r2SCAN+rVV10 shifted to the HSE06 gap predicts that Cs2RaBr4 [I-42d] has a refractive index extrapolated to infinite wavelength of 1.77, an electronic dielectric constant of 3.12, a RI at 589 nm of 1.80, a Δn (long-wavelength limit) of 0.008, a Δn(589 nm) of 0.008 and a νd of 36.

HSE06 predicts that Ca on Hf's site next to Ca on Hf's site in monoclinic HfO2 [P21/c] (remark: shallow levels aren't counted) has a min. stable charge state of -4 e.

r2SCAN + spin-orbit coupling predicts that holes in Sc3SnB [Pm-3m] (remark: The undoped crystal's own electrons and holes change the coefficient by 10 μV/K or more up to 10²¹ per cm³ at 300 K, up to 10²¹ at 600 K and up to 10²¹ at 900 K, and the second set's often at heavier doping and lower temperature too. Those values hang on the overlap, and on giving electrons and holes the same relaxation time. r2SCAN can close a real gap. HSE06 gives these bands no gap) has a largest ratio of power factor to scattering time at 300 K of 6.8 ×10¹⁰ W/(m K² s), a largest ratio of power factor to scattering time at 600 K of 15 ×10¹⁰ W/(m K² s) and a largest ratio of power factor to scattering time at 900 K of 22 ×10¹⁰ W/(m K² s).

HSE06 predicts that interstitial Li in Cs(NH3)NH2 [Pnma] has a transition level ε(+1/0) measured from the VBM of 3.81 eV and a transition level ε(+1/0) measured down from the CBM of 0.12 eV.

r²SCAN gives the (001) surface of Rb2WO3(SeO3) [Pnma] a valence band maximum below the vacuum level of 5.87 eV.

r2SCAN with HSE06 band edges gives O vacancy in Ba2Nb2O7 [Cmc21] (site 4a at 0 0.3 0.21, in the growth that favours it most) (remark: further charges may be stable) a formation energy E_f of the defect with charge +2 for a Fermi level at the top of the valence band of -5.88 eV and a formation energy E_f of the defect with charge +1 for a Fermi level at the top of the valence band of -2.35 eV.

r²SCAN gives MnCo3Ga2 [Cmmm] a magnetic moment per atom of 0.00 Bohr magnetons per atom.

PBEsol gives CuAl4 [R-3m] a min. optical phonon freq. at Γ (imag. as negative) of 89.96 cm-1, a phonon-limited in-plane resistivity ρab at 300 K of 5.141 micro-ohm cm, a c-axis ρe-ph at 300 K of 6.079 micro-ohm cm, a λe-ph of 0.409 and a mean free path of electrons at 300 K of 15.84 nm.